Simulation summary

PET-OMAD-S (machine-learned potential) predicts that LaSb₂As₃ (#187) has a unit cell volume (Z = 1) of 155.1 Å³.
HSE06 predicts that KMg(CO₃)F (#188) has a unit cell volume of 184.1 Å³, a number of formula units Z of 2 and a volume per atom of 13.15 Å³.
vdW-DF-C09 predicts that Ti₈Fe₂ZnCd (#139) has a unit cell volume of 365.7 Å³, a number of formula units Z of 2 and a volume per atom of 15.24 Å³.
EDIP (force field) gives 51R-SiC a unit cell volume (hexagonal axes, 102 atoms) of 1058 Å³.